Calculated properties

Formula & Space group & Method & Remark & Result \\
\hline
Ag$_{5}$Li$_{3}$ & P4/mmm & r²SCAN & - & volume of the unit cell 140.6 Å³; number of formula units Z 1; volume per atom 17.58 Å³ \\
Mg6Se5Te & P3m1 & SevenNet-0 (machine-learned potential) & - & cell volume 337.3 Å³; number of atoms in the cell 12 \\
MgNbO$_{6}$V & Cm & r²SCAN & - & unit cell volume 209.8 Å³; number of formula units Z 2; volume per atom 11.66 Å³ \\
AlCdInO$_{4}$ & R3m & GGA-PBE & - & unit cell volume (hexagonal axes) 266.9 Å³; number of atoms in the cell 21 \\
Mo$_{4}$NiV$_{5}$ & P4/mmm & r²SCAN & - & unit-cell volume (Z = 1) 139.0 Å³ \\
Ca$_{3}$O$_{6}$Ru & P2$_{1}$/c & r²SCAN+U & - & volume of the unit cell 253.2 Å³; number of atoms in the cell 20 \\
AgLa & Pm$\bar{3}$m & PET-OMAD-S (machine-learned potential) & - & unit cell volume (2 atoms) 53.40 Å³ \\
Zr3SnH & Pm-3m & r²SCAN & - & unit cell volume (Z = 1) 89.95 Å³ \\
Cd$_{3}$SeTe$_{2}$ & P$\bar{3}$m1 & PET-OMAD-S (machine-learned potential) & - & cell volume (6 atoms) 152.5 Å³ \\
BaNOY & Pca2$_{1}$ & r²SCAN & - & conventional cell volume 335.8 Å³; number of atoms in the cell 16 \\
Y$_{2}$S$_{3}$ (yttrium sulfide) & R$\bar{3}$c & r²SCAN+rVV10 & - & volume of the unit cell (hexagonal axes) 754.8 Å³; number of atoms in the cell 30 \\
As$_{2}$MgO$_{6}$ & P$\bar{3}$1m & HSE & - & cell volume V (9 atoms) 89.47 Å³; volume per atom 9.941 Å³ \\
O$_{12}$Sb$_{5}$Y$_{3}$ & I$\bar{4}$3m & r²SCAN & - & cell volume 1255 Å³; number of atoms in the cell 80 \\
O$_{6}$PtSr$_{2}$W & I4/m & GGA-PBE & - & conventional cell volume (Z = 2) 279.6 Å³ \\
Cl$_{7}$FSr$_{4}$ & P$\bar{4}$3m & DFT-LDA & - & unit cell volume (12 atoms) 299.2 Å³ \\
Sc2CoSn & P4/mmm & r²SCAN & doubtful: it relaxed to a cell whose proportions differ from the given one's by over 8% & volume of the conventional unit cell (Z = 1) 76.91 Å³ \\
CuF$_{7}$FeRb & Amm2 & r²SCAN+U & - & conventional cell volume 1109 Å³; number of atoms in the cell 80 \\
ClGdPd$_{15}$Se$_{31}$ & P1 & r²SCAN+rVV10 & - & volume of the conventional unit cell 1069 Å³; number of formula units Z 1 \\
CaIr2P2 & P3221 & r²SCAN+rVV10 & - & cell volume 265.2 Å³; number of formula units Z 3 \\
Mg$_{3}$O$_{20}$Ti$_{9}$ & P1 & r²SCAN+U & - & cell volume (Z = 2) 736.0 Å³ \\
H$_{2}$NaPS$_{4}$ & P2$_{1}$ & r²SCAN+rVV10 & - & unit cell volume 627.2 Å³; number of formula units Z 4 \\
TaSe$_{2}$ (tantalum diselenide) & R$\bar{3}$m & r²SCAN+D3(BJ) & - & unit-cell volume (hexagonal axes, 9 atoms) 202.1 Å³ \\
LaMg$_{2}$Pd$_{2}$ & Fmmm & r²SCAN & - & unit cell volume (Z = 4) 430.0 Å³ \\
BaPd$_{3}$Y$_{2}$ & Cmcm & r²SCAN & - & volume of the unit cell 595.2 Å³; number of formula units Z 4 \\
InNaS$_{2}$ & P$\bar{3}$m1 & r²SCAN & - & cell volume 84.31 Å³; number of formula units Z 1 \\
LiRh31 & Pm-3m & r²SCAN & - & volume of the unit cell (Z = 1) 437.4 Å³ \\
NaTl-type CdLi & Fd$\bar{3}$m & WC & - & cell volume V 285.0 Å³; number of formula units Z 8; volume per atom 17.81 Å³ \\
wurtzite CdSe & P63mc & Stillinger-Weber (force field) & - & cell volume (Z = 2) 110.7 Å³; volume per atom 27.68 Å³ \\
Ga$_{4}$HfV$_{2}$ & I4/mmm & r²SCAN & - & cell volume 214.6 Å³; number of atoms in the cell 14 \\
AlCaHSi & P4/nmm & r²SCAN & - & unit cell volume (8 atoms) 135.8 Å³ \\
Be$_{5}$Pd$_{2}$Rh$_{4}$ & Cmmm & r²SCAN & - & unit cell volume 250.6 Å³; number of formula units Z 2 \\
AlB2-type niobium diboride & P6/mmm & BEEF-vdW & - & cell volume (3 atoms) 27.82 Å³ \\